First-principles data

Calculations on RuB [Immm] with PET-OMAD-S (machine-learned potential) yield a unit cell volume (8 atoms) of 81.00 Å³ and a volume per atom of 10.12 Å³. Calculations on CsCl-type AlCo with r2SCAN (remark: doubtful) yield a unit cell volume (2 atoms) of 22.51 Å³. Calculations on CaLaPt2Zn2 [P-3m1] with r2SCAN yield a unit cell volume of 128.7 Å³ and a number of atoms in the cell of 6. Calculations on NbMo2W [Ama2] with HSE06 yield a unit cell volume (16 atoms) of 260.6 Å³. Calculations on B2 YRh [Pm-3m] with r2SCAN yield a unit cell volume of 39.92 Å³ and a number of formula units Z of 1. Calculations on BaSrLi2Bi2Te6 [Pm] with SOGGA yield a unit cell volume of 384.7 Å³ and a number of atoms in the cell of 12. Calculations on Ba7Sb3O2 [I4/mmm] with r2SCAN yield a unit cell volume (Z = 2) of 829.2 Å³. Calculations on Cr3Mn4 [I4/mmm] with PET-OMat-S (machine-learned potential) yield a unit cell volume (14 atoms) of 157.5 Å³. With SevenNet-0 (machine-learned potential), we obtain for MgPd2Zn [Pm-3m] a unit cell volume of 245.5 Å³ and a number of formula units Z of 4. Calculations on HgTa2O6 [Fm-3m] with r2SCAN yield a unit cell volume (36 atoms) of 488.5 Å³. With PET-MAD-S 1.6 (machine-learned potential), we obtain for WNbCN [Pmm2] a unit cell volume (8 atoms) of 86.11 Å³. With PBEsol, we obtain for Nb2Pd4InGa [Pmmm] a unit cell volume of 125.8 Å³, a number of atoms in the cell of 8 and a volume per atom of 15.73 Å³. With r2SCAN, we obtain for Rb2Te3 [Cmc21] a unit cell volume of 844.0 Å³ and a number of atoms in the cell of 20. With PBEsol, we obtain for ZnSe [P42/mnm] a unit cell volume (8 atoms) of 188.9 Å³ and a volume per atom of 23.61 Å³. Calculations on Zr2Ni3Ga5 [Cmc2_1] with r2SCAN yield a unit cell volume of 598.0 Å³, a number of formula units Z of 4 and a volume per atom of 14.95 Å³. Calculations on MnSn4 [Fmmm] with r2SCAN yield a unit cell volume (20 atoms) of 507.0 Å³. Calculations on La4NiSb5 [P4/nmm] with r2SCAN+rVV10 yield a unit cell volume of 622.4 Å³ and a number of formula units Z of 2. With PBE+U, we obtain for Ba2WVO6 [Fm-3m] a unit cell volume (Z = 4) of 559.2 Å³ and a volume per atom of 13.98 Å³. With r2SCAN0, we obtain for Ba26HfCO26 [Fm-3m] a unit cell volume of 4476 Å³, a number of formula units Z of 4 and a volume per atom of 20.72 Å³. Calculations on CrPS3 [C2/m] with rev-vdW-DF2 yield a unit cell volume (20 atoms) of 369.9 Å³. Calculations on Ta3GeN [Cmcm] with PET-OMat-S (machine-learned potential) yield a unit cell volume (20 atoms) of 290.4 Å³. Calculations on CaZn5 [P6/mmm] with r2SCAN+rVV10 yield a unit cell volume of 100.7 Å³ and a number of atoms in the cell of 6. Calculations on NbMo2Te6 [C2/m] with r2SCAN+rVV10 yield a unit cell volume (Z = 2) of 478.3 Å³. With r2SCAN+rVV10, we obtain for Cu2ZnIn2S5 [Cm] a unit cell volume of 412.6 Å³ and a number of atoms in the cell of 20.